First-principles data

Formula; Space group; Case; Theory; DOS within ~0.4 eV of E_F [states/eV per atom]
TiNiAl6; No. 12; C2/m configuration, 83% heteroatomic pairs; HSE12s; 0.312